r2SCAN+U run on V5Ti2Li5O12 [P1] finished: E_hull = 3 meV per atom, mass per unit volume = 4.39 g/cc
r2SCAN+rVV10 run on Lu2SiAt2 [R-3m] finished: E_hull = 0.0 meV per atom, mass per unit volume = 8.32 g/cc, formation energy per atom including spin-orbit coupling = -0.985 eV per atom, DOS(EF) (with SOC) = 0.08 per eV per atom
r2SCAN run on AgLuSrS3 [C2/m] finished: E_hull = 13 meV per atom, atomisation energy per atom = 4.81 eV per atom, mass per unit volume = 5.70 g/cc
r2SCAN+rVV10 run on PN4H8I [P4/nbm] finished: E_hull = 11 meV per atom, atomisation energy per atom = 3.53 eV per atom, mass per unit volume = 2.20 g/cc, formation energy per atom including spin-orbit coupling = -0.462 eV per atom
r2SCAN+U run on CsU2P3O12 [P21/c] finished: E_hull = 0.0 meV per atom, mass per unit volume = 4.86 g/cc
r2SCAN+rVV10 run on magnesium telluride [P63/mmc] finished: E_hull = 27 meV per atom, atomisation energy per atom = 3.16 eV per atom, mass per unit volume = 4.85 g/cc, formation energy per atom including spin-orbit coupling = -0.993 eV per atom [observed: MgTe (phase not stated): cohesive energy 2.86 eV per atom (heats of formation), formation enthalpy -209.3 kJ/mol, or -1.085 eV/atom (298.15 K); MgTe (wurtzite, P63mc): density 3.85 g/cm³]
r2SCAN+rVV10 run on (NH4)2C4O4 [C2/m] finished: E_hull = 181 meV per atom, atomisation energy per atom = 4.50 eV per atom, mass per unit volume = 1.52 g/cc
r2SCAN+U+rVV10 run on CrCu5Cl12 [C2/m] finished: E_hull = 15 meV per atom, mass per unit volume = 3.53 g/cc
r2SCAN run on PuPaMgO6 [P-31c] finished: E_hull = 80 meV per atom, atomisation energy per atom = 6.43 eV per atom, mass per unit volume = 8.20 g/cc, formation energy per atom including spin-orbit coupling = -3.333 eV per atom
r2SCAN run on MnHgPoO6 [P312] finished: E_hull = 126 meV per atom, atomisation energy per atom = 3.56 eV per atom, mass per unit volume = 8.01 g/cc, formation energy per atom including spin-orbit coupling = -0.932 eV per atom
r2SCAN run on Ti5La4Ca2O18 [R-3m] finished: E_hull = 54 meV per atom, atomisation energy per atom = 6.79 eV per atom, mass per unit volume = 5.59 g/cc
r2SCAN+rVV10 run on Fr5HCl4 [Immm] finished: E_hull = 45 meV per atom, mass per unit volume = 4.95 g/cc, formation energy per atom including spin-orbit coupling = -1.815 eV per atom
r2SCAN run on aluminum niobate [C2/m] finished: E_hull = 14 meV per atom, atomisation energy per atom = 6.64 eV per atom, mass per unit volume = 4.33 g/cc
r2SCAN+rVV10 run on C7H7N3O3 [Pmn21] finished: E_hull = 460 meV per atom, atomisation energy per atom = 4.75 eV per atom, mass per unit volume = 1.58 g/cc
r2SCAN run on BaWTeO5F2 [P21/c] finished: E_hull = 0.0 meV per atom, atomisation energy per atom = 5.34 eV per atom, mass per unit volume = 6.17 g/cc, formation energy per atom including spin-orbit coupling = -2.509 eV per atom
r2SCAN+rVV10 run on AmNaRb2Cl6 [C2/m] finished: E_hull = 38 meV per atom, atomisation energy per atom = 3.65 eV per atom, mass per unit volume = 3.61 g/cc, formation energy per atom including spin-orbit coupling = -2.340 eV per atom